Nb2Ir3Co3 [P-4m2, No. 115] by MACE-MPA-0 (machine-learned potential) → conventional cell volume (Z = 1) 110.5 Å³, volume per atom 13.82 Å³
La2MgPtSe5 [I4/mcm, No. 140] by r2SCAN+rVV10 → volume of the conventional unit cell (Z = 4) 935.3 Å³, volume per atom 25.98 Å³
L12 Pd3Sn [Pm-3m] by vdW-DF3-opt1 → volume of the unit cell 63.43 Å³, number of formula units Z 1
ZnCd5Se3Te2S [Pm, No. 6] by PET-MAD-S 1.6 (machine-learned potential) → unit cell volume (12 atoms) 350.2 Å³
Li3Al2 [R-3m] by PET-MAD-S 1.6 (machine-learned potential) → volume of the unit cell (hexagonal axes, Z = 3) 245.3 Å³
LiTaIrIn [F-43m, No. 216] by DFT-r2SCAN → unit cell volume 252.6 Å³, number of formula units Z 4
KAu [Fm-3m] by DFT-PBE → cell volume V (8 atoms) 318.4 Å³
Hg2ZnO3 [Pc, No. 7] by r2SCAN+rVV10 → cell volume 1043 Å³, number of formula units Z 12
Y3Rh2Ge3 [Cmcm] by DFT-PBEsol → volume of the unit cell 623.4 Å³, number of formula units Z 4
V8Cr [I4/mmm, No. 139] by BEEF-vdW → conventional cell volume 238.2 Å³, number of formula units Z 2, volume per atom 13.23 Å³
Sr3W2O9 [R-3m, No. 166] by DFT-PBEsol → unit cell volume (hexagonal axes, 42 atoms) 534.6 Å³, volume per atom 12.73 Å³
Pd6TeO8 [Fm-3m, No. 225] by r2SCAN+rVV10 → unit cell volume (Z = 4) 877.8 Å³, volume per atom 14.63 Å³
MgYAuCu [F-43m, No. 216] by DFT-PBEsol → unit cell volume 302.8 Å³, number of atoms in the cell 16, volume per atom 18.93 Å³
Zr4NbCN4 [R3m, No. 160] by PET-MAD-S 1.6 (machine-learned potential) → unit cell volume (hexagonal axes) 361.8 Å³, number of atoms in the cell 30
Ca3Cu6Ga5 [Immm, No. 71] by DFT-r2SCAN → conventional cell volume (Z = 2) 473.2 Å³
Pd2Cu5 [C2/m, No. 12] by SOGGA → unit cell volume 170.9 Å³, number of atoms in the cell 14
Tl4Ga4SSe7 [Pm] by rev-vdW-DF2 → cell volume (16 atoms) 439.5 Å³
Co3Ag [Pmmm, No. 47] by EAM (force field) → unit cell volume (Z = 1) 51.42 Å³, volume per atom 12.85 Å³
HfNb2 [P-6m2, No. 187] by SCAN → conventional cell volume (3 atoms) 57.35 Å³, volume per atom 19.12 Å³
Ge3Cr2As4 [P63/mmc, No. 194] by DFT-PBE → unit cell volume (18 atoms) 340.7 Å³
Ti3Ir2NiAl3 [P-62m, No. 189] by TM → cell volume V (Z = 1) 131.0 Å³, volume per atom 14.55 Å³
SrZnF4 [I4/mcm, No. 140] by DFT-r2SCAN → cell volume 340.8 Å³, number of formula units Z 4, volume per atom 14.20 Å³
NiFe2O4 [R3m] by PBE+U → volume of the unit cell (hexagonal axes) 462.4 Å³, number of atoms in the cell 42
Cu2Ni2AgAuIn4 [Cm, No. 8] by DFT-PBEsol → unit cell volume (Z = 2) 341.8 Å³